## SiC (space group Pmm2)
PET-MAD-S 1.6 (machine-learned potential) results
unit cell volume (8 atoms): 85.72 Å³
volume per atom: 10.71 Å³

## LaLu2In3 (space group P4/mmm)
HSE06 results
unit cell volume (Z = 1): 162.1 Å³
volume per atom: 27.02 Å³

## Ca3SeO6 (space group R-3)
PBEsol results
unit-cell volume (hexagonal axes): 364.7 Å³
number of formula units Z: 3

## Hf2TiN4 (space group Cmc21)
r2SCAN+rVV10 results
volume of the conventional unit cell (Z = 4): 308.8 Å³
volume per atom: 11.03 Å³

## AgHgS (space group Cmcm)
PET-OMAD-S (machine-learned potential) results
unit-cell volume (12 atoms): 277.7 Å³
volume per atom: 23.14 Å³

## Ba2PbS3 (space group P-3m1)
PBEsol+D3(BJ) results
unit cell volume (6 atoms): 173.5 Å³

## In4Sb2S3 (space group P-3m1)
rVV10 results
unit cell volume (Z = 1): 235.8 Å³

## SrAs2 (space group P21/m)
HSEsol results
unit-cell volume: 149.2 Å³
number of formula units Z: 2
volume per atom: 24.87 Å³

## Ga2GeAs2 (space group R3m)
r2SCAN results
volume of the conventional unit cell (hexagonal axes, 30 atoms): 684.3 Å³

## fluorite-type PtAl2 (space group Fm-3m)
r2SCAN results
unit cell volume (12 atoms): 205.9 Å³

## NiCu3Al4 (space group P4/mmm)
MACE-MPA-0 (machine-learned potential) results
remark: doubtful: it relaxed to a cell whose proportions differ from the given one's by over 8%
cell volume V: 103.2 Å³
number of atoms in the cell: 8

## SrPbTi2O6 (space group Fm-3m)
r2SCAN results
unit cell volume (40 atoms): 484.5 Å³
volume per atom: 12.11 Å³